At the DFT (r2SCAN) level, tetragonal Mn6NiRh [P4/mmm] shows an unscreened plasma energy of the conduction electrons of 3.44 eV, a minimum unscreened plasma energy over polarizations of 3.18 eV, a lowest plasmon energy ħω_pl of 12.04 eV, an αs (opaque sample) of 42 %, a visible light transmittance of a 10 nm film of 14 % and a hyperbolic window width of 0.00 eV.